When Ca2Rh3Al in R-3m is calculated with DFT-r2SCAN, the volume of the unit cell (hexagonal axes, 18 atoms) is 319.4 Å³ and the volume per atom is 17.74 Å³. When InGeTe3 in R-3 is calculated with r2SCAN+rVV10, the volume of the unit cell (hexagonal axes, Z = 6) is 954.3 Å³. When ThVO4Br in P-1 is calculated with r2SCAN+rVV10, the conventional cell volume (14 atoms) is 246.5 Å³ and the volume per atom is 17.61 Å³. We ran PET-MAD-S 1.6 (machine-learned potential) on AsClCuIn in I2$_{1}$2$_{1}$2$_{1}$, No. 24 and found that its cell volume V (16 atoms) is 390.8 Å³.